* Co1 Cr3 O24 P6 in P1: r²SCAN+U DOS at the Fermi level 0.24 per eV per atom
* intermetallic TiPt$_3$Al$_2$ in P-3m1: DFT (r2SCAN) DOS at the Fermi level 0.52 per eV per atom
* intermetallic Sc$_3$MoRu$_4$ in R-3m: DFT (r2SCAN) DOS at the Fermi level 0.33 per eV per atom
* intermetallic Zr$_2$Rh$_2$In in P4/mbm: DFT (r2SCAN) DOS at the Fermi level 0.59 per eV per atom
* intermetallic Ca$_3$Zn$_3$Ga$_8$ in Immm: DFT (r2SCAN) DOS at the Fermi level 0.26 per eV per atom
* Y$_2$Pd$_6$P (yttrium palladium phosphide) in Fm-3m: DFT (r2SCAN) DOS at the Fermi level 0.39 per eV per atom
* intermetallic NbPd$_{12}$Zn$_3$ in P4/mmm: DFT (r2SCAN) DOS at the Fermi level 0.88 per eV per atom
* intermetallic Li$_2$Tl in Cmcm: DFT (r2SCAN) DOS at the Fermi level 0.27 per eV per atom